Calculated properties

Task: estimate the SCAN result for Ni3Nb (space group #221) (remark: another spin order may be lower).
Answer: net moment per formula unit 0.93 μB

Q: What does HSE12s give for GdRbO2 (space group R-3m) (remark: other calculations of this phase find no net moment)?
A: The net moment per formula unit is 7.0 μB.

Task: estimate the PBE0 result for cubic MnZrF6 (space group Fm-3m) (remark: other calculations of this phase find no net moment).
Answer: net moment per formula unit 5.00 μB

Task: estimate the r2SCAN+rVV10 result for Pu2CrTl3Se6 (space group #12).
Answer: net moment per formula unit 13.00 μB

Task: estimate the DFT-r2SCAN result for CrIr3 (space group P63/mmc).
Answer: net moment per formula unit 0.99 μB

Task: estimate the DFT (LDA) result for hematite (Fe2O3) (remark: other calculations of this phase find no net moment).
Answer: net moment per formula unit 6.82 μB

Task: estimate the DFT-r2SCAN result for CsCl-type MnNi.
Answer: net moment per formula unit 4.76 μB

Q: What does AM05 give for NiZnO2 (space group P-4m2) (remark: not the ground state)?
A: The net moment per formula unit is 0.00 μB.

Task: estimate the DFT-r2SCAN result for MnCdNa2Cl6 (space group #146) (remark: other calculations of this phase find no net moment).
Answer: net moment per formula unit 5.0 μB

Q: What does r2SCAN+rVV10 give for NaGaSi2O6 (space group C2/c)?
A: The net moment per formula unit is 0.00 μB.

Q: What does DFT-r2SCAN give for CoFe8 (space group #139)?
A: The net moment per formula unit is 23.00 μB.

Q: What does DFT-r2SCAN give for Cr2AgS4 (space group #227)?
A: The net moment per formula unit is 5.12 μB.

Task: estimate the DFT-PBEsol result for Ni5Fe2Mn (space group #21) (remark: another spin order may be lower).
Answer: net moment per formula unit 11.38 μB

Q: What does DFT-r2SCAN give for Sc3MgGeN5 (space group #2)?
A: The net moment per formula unit is 0.00 μB.

Q: What does DFT-PBE give for Ni2P (space group #225)?
A: The net moment per formula unit is 0.00 μB.

Task: estimate the DFT-r2SCAN result for ZnCa3O4 (space group #10).
Answer: net moment per formula unit 0.00 μB

Task: estimate the DFT (LDA) result for Ba3MnSb2O6 (space group P-3m1) (remark: other calculations of this phase find no net moment).
Answer: net moment per formula unit 4.46 μB

Task: estimate the DFT-r2SCAN result for Co3MnSe4 (space group #215) (remark: doubtful; other calculations of this phase find no net moment).
Answer: net moment per formula unit 4.0 μB

Q: What does r2SCAN+U give for Tc2FeBa3O9 (space group #164)?
A: The net moment per formula unit is 0.00 μB.

Task: estimate the DFT-HSE06 result for TlIrCs2H6 (space group #225).
Answer: net moment per formula unit 0.00 μB

Q: What does revTPSS give for D022 GaMn3?
A: The net moment per formula unit is 1.70 μB.

Q: What does DFT-PBEsol give for Ca3LaB3O9 (space group #38)?
A: The net moment per formula unit is 0.00 μB.

Task: estimate the r2SCAN+rVV10 result for InGaTiO5 (space group P21/c).
Answer: net moment per formula unit 0.00 μB

Task: estimate the HSE06+D3 result for Bi4As2Te3 (space group #164).
Answer: net moment per formula unit 0.00 μB

Q: What does DFT-r2SCAN give for MnCr2V2 (space group #63)?
A: The net moment per formula unit is 0.00 μB.

Q: What does r2SCAN+U give for HfNiCuO4 (space group #91)?
A: The net moment per formula unit is 0.00 μB.

Q: What does rVV10 give for Cr2NbSe6 (space group #12)?
A: The net moment per formula unit is 5.10 μB.

Task: estimate the DFT-r2SCAN result for RuCs3O4 (space group #139) (remark: another spin order may be lower).
Answer: net moment per formula unit 1.00 μB

Q: What does DFT-PBEsol give for C15 ZrMn2 (space group Fd-3m)?
A: The net moment per formula unit is 1.37 μB.

Q: What does r2SCAN+rVV10 give for Zr6CuSn2 (space group I4/mcm)?
A: The net moment per formula unit is 0.00 μB.

Q: What does DFT-r2SCAN give for TiTaNbMn3 (space group I4/mmm)?
A: The net moment per formula unit is 0.44 μB.

Task: estimate the B1WC result for FeOBr (space group #13).
Answer: net moment per formula unit 0.00 μB